C8H6F3NO [P-1, no. 2] by r2SCAN+rVV10 -> field gradient Vzz (O) -13.5 ×10²¹ V/m², field gradient's asymmetry (O) 0.52, quadrupole coupling size (O) 8.37 MHz, highest NQR line (O) 2.40 MHz, field gradient Vzz (N) -5.87 ×10²¹ V/m², field gradient's asymmetry (N) 0.34